DFT results

[PET-OMAD-S (machine-learned potential)] MgO₂Sn (P2₁/m): volume of the unit cell = 128.4 Å³, number of formula units Z = 2
[r2SCAN] AsBaCaPSn (Cmc2₁): unit cell volume (Z = 4) = 593.0 Å³
[r2SCAN] O₆RbScTi₂ (I4̄2m): volume of the conventional unit cell = 227.3 Å³, number of formula units Z = 2
[r2SCAN] Co₄FeY (P6/mmm): volume of the unit cell = 168.0 Å³, number of atoms in the cell = 12
[PET-OMAD-S (machine-learned potential)] O₈SiW₃ (Immm): conventional cell volume = 243.2 Å³, number of atoms in the cell = 24
[r²SCAN+U] CrO₄Zr (I4₁/amd): cell volume (24 atoms) = 236.4 Å³
[r2SCAN] CGe₄Si₃ (Cm): unit cell volume = 303.6 Å³, number of formula units Z = 2, volume per atom = 18.97 Å³
[r²SCAN+rVV10] CoNi₂Ta (P4/mmm): volume of the conventional unit cell (Z = 1) = 47.02 Å³